Computed values

- GdAgRb₂Cl₆ [Fm3̄m, No. 225]: r2SCAN+rVV10 unit cell volume 1193 Å³, number of formula units Z 4
- ZnGeS₃ [R3̄, No. 148]: HSE06+D3 unit cell volume (hexagonal axes) 575.4 Å³, number of formula units Z 6
- hexagonal Pd₂Ge: BEEF-vdW unit cell volume (Z = 3) 141.4 Å³
- Sn₄CuPd₂ [C2/m, No. 12]: PBEsol unit cell volume 286.3 Å³, number of atoms in the cell 14
- InAgAu₂ [I4̄m2, No. 119]: SevenNet-0 (machine-learned potential) volume of the unit cell (8 atoms) 152.0 Å³
- Zn₂SrSi₂N [Fmmm, No. 69]: vdW-DF3-opt1 unit cell volume 406.1 Å³, number of atoms in the cell 24
- Mo₃W₂Si₃ [Ibam, No. 72]: r2SCAN cell volume (32 atoms) 455.0 Å³
- NaBiS2 [R-3m]: r2SCAN cell volume V (hexagonal axes, 12 atoms) 287.5 Å³, volume per atom 23.96 Å³
- Ga₂AgZr [P4/mmm, No. 123]: r2SCAN unit cell volume (Z = 1) 70.03 Å³
- thallium nitrite [P3₁21, No. 152]: HSE06 conventional cell volume 209.9 Å³, number of atoms in the cell 12
- ZnCdLi₂Sb₂ [I4̄2d, No. 122]: r2SCAN+rVV10 volume of the unit cell (24 atoms) 543.4 Å³, volume per atom 22.64 Å³
- GaSr₃O [Pm3̄m, No. 221]: vdW-DF3-opt2 unit cell volume 131.5 Å³, number of formula units Z 1, volume per atom 26.29 Å³
- CdZnMgSe₂Te [Cm, No. 8]: PET-OMAD-S (machine-learned potential) volume of the conventional unit cell 660.0 Å³, number of atoms in the cell 24
- PdLi₂As₂ [P2₁/c, No. 14]: r2SCAN cell volume (10 atoms) 171.2 Å³
- ErNaCs₂F₆ [Fm3̄m, No. 225]: r2SCAN conventional cell volume 725.6 Å³, number of formula units Z 4
- AlAgAuY [F4̄3m, No. 216]: r2SCAN unit cell volume 312.4 Å³, number of atoms in the cell 16